CuScTe$_{2}$ in R3m, #160 was studied in r2SCAN+SOC (remark: The undoped crystal's own electrons and holes change the coefficient by 10 μV/K or more up to 10¹⁹ per cm³ at 300 K, up to 10²⁰ at 600 K and up to 10²⁰ at 900 K, and the second set's often at heavier doping and lower temperature too. Those values, of which some even have their sign reversed, hang on the overlap, and on giving electrons and holes the same relaxation time. r2SCAN can close a real gap. HSE06 gives these bands a gap of 0.40 eV), where its σ/τ at zero doping and T = 300 K equals 2.5 ×10¹⁸ per Ω m s, its σ/τ at zero doping and T = 600 K equals 6.3 ×10¹⁸ per Ω m s and its σ/τ at zero doping and T = 900 K equals 11 ×10¹⁸ per Ω m s. Within HSE06+SOC, CuCdAlTe$_{3}$ in Cm, #8 is found to have a σ/τ at zero doping and T = 900 K of 0.00086 ×10¹⁸ per Ω m s. Within r2SCAN+SOC, α-gold monoselenide (remark: The undoped crystal's own electrons and holes change the coefficient by 10 μV/K or more up to 10²¹ per cm³ at 300 K, up to 10²¹ at 600 K and up to 10²¹ at 900 K, and the second set's often at heavier doping and lower temperature too. Those values, of which some even have their sign reversed, hang on the overlap, and on giving electrons and holes the same relaxation time. r2SCAN can close a real gap. HSE06 gives these bands no gap) is found to have an undoped electrical conductivity over relaxation time along the best-conducting direction at 300 K of 96 ×10¹⁸ per Ω m s, an undoped electrical conductivity over relaxation time along the best-conducting direction at 600 K of 97 ×10¹⁸ per Ω m s, an undoped electrical conductivity over relaxation time along the best-conducting direction at 900 K of 99 ×10¹⁸ per Ω m s, a σ$_{2}$/τ (undoped, 300 K) of 90 ×10¹⁸ per Ω m s, a σ$_{2}$/τ (undoped, 600 K) of 93 ×10¹⁸ per Ω m s and a σ$_{2}$/τ (undoped, 900 K) of 97 ×10¹⁸ per Ω m s. Within r2SCAN+SOC, Sb3AsTe6 in P21/m (remark: The undoped crystal's own electrons and holes change the coefficient by 10 μV/K or more up to 10¹⁹ per cm³ at 300 K, up to 10²⁰ at 600 K and up to 10²⁰ at 900 K, and the second set's often at heavier doping and lower temperature too. Those values, of which some even have their sign reversed, hang on the gap, and on giving electrons and holes the same relaxation time. r2SCAN usually makes a gap too narrow. HSE06 gives these bands a gap of 0.28 eV) is found to have a σ/τ at zero doping and T = 300 K of 0.25 ×10¹⁸ per Ω m s, a σ/τ at zero doping and T = 600 K of 1.8 ×10¹⁸ per Ω m s and a σ/τ at zero doping and T = 900 K of 3.9 ×10¹⁸ per Ω m s. Within HSE06+SOC, AgSnAsTe$_{3}$ in P2$_{1}$/m, #11 is found to have an undoped electrical conductivity over relaxation time along the best-conducting direction at 300 K of 0.00022 ×10¹⁸ per Ω m s, an undoped electrical conductivity over relaxation time along the best-conducting direction at 600 K of 0.11 ×10¹⁸ per Ω m s, an undoped electrical conductivity over relaxation time along the best-conducting direction at 900 K of 1.1 ×10¹⁸ per Ω m s, a σ$_{2}$/τ (undoped, 300 K) of 0.00018 ×10¹⁸ per Ω m s, a σ$_{2}$/τ (undoped, 600 K) of 0.099 ×10¹⁸ per Ω m s and a σ$_{2}$/τ (undoped, 900 K) of 0.97 ×10¹⁸ per Ω m s. CuBO$_{2}$ in I$\bar{4}$2d, #122 was studied in r2SCAN+SOC (remark: The undoped crystal's own electrons and holes change the coefficient by 10 μV/K or more up to 10¹⁹ per cm³ at 900 K, and the second set's often at heavier doping and lower temperature too. Those values, of which some even have their sign reversed, hang on the gap, and on giving electrons and holes the same relaxation time. r2SCAN usually makes a gap too narrow. HSE06 gives these bands a gap of 2.85 eV; The holes are so heavy that they may hop rather than move in bands, which the calculation assumes), where its undoped conductivity σ along lattice vector a divided by scattering time τ at 900 K equals 0.035 ×10¹⁸ per Ω m s and its c-axis electrical conductivity per relaxation time σ/τ of the undoped material at 900 K equals 0.028 ×10¹⁸ per Ω m s. HfAuGa in P$\bar{6}$m2, #187 was studied in HSE06+SOC, where its undoped conductivity σ along lattice vector a divided by scattering time τ at 300 K equals 130 ×10¹⁸ per Ω m s, its undoped conductivity σ along lattice vector a divided by scattering time τ at 600 K equals 130 ×10¹⁸ per Ω m s, its undoped conductivity σ along lattice vector a divided by scattering time τ at 900 K equals 130 ×10¹⁸ per Ω m s, its c-axis electrical conductivity per relaxation time σ/τ of the undoped material at 300 K equals 82 ×10¹⁸ per Ω m s, its c-axis electrical conductivity per relaxation time σ/τ of the undoped material at 600 K equals 83 ×10¹⁸ per Ω m s and its c-axis electrical conductivity per relaxation time σ/τ of the undoped material at 900 K equals 86 ×10¹⁸ per Ω m s. Within HSE06+SOC, AgCuZrTe$_{3}$ in C2/m, #12 is found to have a σ/τ at zero doping and T = 300 K of 6.7e-05 ×10¹⁸ per Ω m s, a σ/τ at zero doping and T = 600 K of 0.033 ×10¹⁸ per Ω m s and a σ/τ at zero doping and T = 900 K of 0.32 ×10¹⁸ per Ω m s. Within HSE06+SOC, luzonite-type In$_{0.25}$Ga$_{0.75}$As is found to have a σ/τ at zero doping and T = 600 K of 0.00055 ×10¹⁸ per Ω m s and a σ/τ at zero doping and T = 900 K of 0.018 ×10¹⁸ per Ω m s. Within r2SCAN+SOC, Y$_{2}$GeTaN$_{5}$ in Cmc2$_{1}$, #36 (remark: The undoped crystal's own electrons and holes change the coefficient by 10 μV/K or more up to 10¹⁸ per cm³ at 600 K and up to 10¹⁹ at 900 K, and the second set's often at heavier doping and lower temperature too. Those values, of which some even have their sign reversed, hang on the gap, and on giving electrons and holes the same relaxation time. r2SCAN usually makes a gap too narrow. HSE06 gives these bands a gap of 1.14 eV) is found to have a σ/τ at zero doping and T = 300 K of 8.3e-06 ×10¹⁸ per Ω m s, a σ/τ at zero doping and T = 600 K of 0.010 ×10¹⁸ per Ω m s and a σ/τ at zero doping and T = 900 K of 0.14 ×10¹⁸ per Ω m s. W$_{3}$Se$_{2}$S$_{4}$ in P3m1, #156 was studied in r2SCAN+SOC (remark: The undoped crystal's own electrons and holes change the coefficient by 10 μV/K or more up to 10¹⁹ per cm³ at 900 K, and the second set's often at heavier doping and lower temperature too. Those values hang on the gap, and on giving electrons and holes the same relaxation time. r2SCAN usually makes a gap too narrow. HSE06 gives these bands a gap of 1.06 eV), where its σ/τ at zero doping and T = 600 K equals 0.0029 ×10¹⁸ per Ω m s and its σ/τ at zero doping and T = 900 K equals 0.063 ×10¹⁸ per Ω m s. ordered Sn$_{0.75}$Ge$_{0.25}$O$_{2}$ in Immm, #71 was studied in r2SCAN+SOC, where its σ/τ at zero doping and T = 900 K equals 8.7e-05 ×10¹⁸ per Ω m s. CsAu(NH3) in C2/c was studied in HSE06+SOC, where its undoped electrical conductivity over relaxation time along the best-conducting direction at 600 K equals 0.00040 ×10¹⁸ per Ω m s, its undoped electrical conductivity over relaxation time along the best-conducting direction at 900 K equals 0.022 ×10¹⁸ per Ω m s, its σ$_{2}$/τ (undoped, 600 K) equals 0.00033 ×10¹⁸ per Ω m s, its σ$_{2}$/τ (undoped, 900 K) equals 0.018 ×10¹⁸ per Ω m s, its relaxation-time-normalized conductivity at 600 K (undoped, third-highest principal value) equals 9.1e-05 ×10¹⁸ per Ω m s and its relaxation-time-normalized conductivity at 900 K (undoped, third-highest principal value) equals 0.0040 ×10¹⁸ per Ω m s. Within r2SCAN+SOC, HgP$_{2}$ in Pna2$_{1}$, #33 is found to have a σ/τ at zero doping and T = 900 K of 0.0018 ×10¹⁸ per Ω m s. AgGe2As3 in Cc was studied in HSE06+SOC, where its σ/τ at zero doping and T = 300 K equals 5.3 ×10¹⁸ per Ω m s, its σ/τ at zero doping and T = 600 K equals 8.3 ×10¹⁸ per Ω m s and its σ/τ at zero doping and T = 900 K equals 12 ×10¹⁸ per Ω m s. Na3As-type sodium phosphide was studied in HSE06+SOC, where its σ/τ at zero doping and T = 600 K equals 0.00022 ×10¹⁸ per Ω m s and its σ/τ at zero doping and T = 900 K equals 0.014 ×10¹⁸ per Ω m s.